r2SCAN+U+rVV10 predicts that Cs2CoBr2F2 (C2/m) has a site moments (Co) of 2.51 μB, a site moments (Br) of 0.05 μB and a site moments (F) of 0.04 μB.

r2SCAN+U+rVV10 gives Fr3MoCl6 (P-31c) a site moments (Mo) of 2.18 μB.

r2SCAN+rVV10 gives Cs3As2 (C2/c) a site moments (As) of 0.16 μB.

r²SCAN gives EuRh2Ge2 (I4/mmm) a site moments (Eu) of 6.77 μB.

r2SCAN+rVV10 predicts that Rb3Y2UTe6 (C2/m) has a site moments (U) of 2.82 μB.

r²SCAN predicts that Na2CaGdF8 (I-4m2) has a site moments (Gd) of 6.70 μB and a site moments (F) of -0.11 μB.

r2SCAN+U+rVV10 predicts that InCrSnF6 (P3m1) has a site moments (Cr) of 2.39 μB.

r²SCAN gives Na3AmF8 (I4/mmm) a site moments (Am) of 3.79 μB.

r²SCAN gives Co2NiRh3 (Cmmm) a site moments (Ni) of 0.95 μB.

r²SCAN predicts that Ba2GdTaO6 (barium gadolinium tantalum oxide) (Fm-3m) has a site moments (Gd) of 6.83 μB.

r²SCAN predicts that CrCo2Os (Cmcm) has a site moments (Cr) of -2.41 μB, a site moments (Co) of 1.43 μB and a site moments (Os) of 0.68 μB.

r²SCAN predicts that MnCo4Al3 (Pmmm) has a site moments (Mn) of 3.23 μB.

r2SCAN+U predicts that UV2O6 (P42/mnm) has a site moments (U) of 0.32 μB and a site moments (V) of 1.47 μB.

r2SCAN+U predicts that Tl2NiPdCl6 (Fm-3m) has a site moments (Ni) of 1.52 μB, a site moments (Pd) of -1.13 μB and a site moments (Cl) of -0.05 μB.

r²SCAN gives MnNi6Zn3 (P21/m) a site moments (Mn) of 3.61 μB.